Calculated properties

r2SCAN meta-GGA gives orthorhombic PdPt3In (No. 62) an unscreened free-carrier plasma energy ħω_p of 3.35 eV, a smallest principal value of unscreened ħω_p of 2.85 eV, a lowest plasmon excitation energy of 22.46 eV, a −Re(ε)/Im(ε) at a wavelength of 633 nm of 0.31, a total solar absorptance of an opaque surface of 33 % and a T_lum (film thickness 10 nm) of 19 %.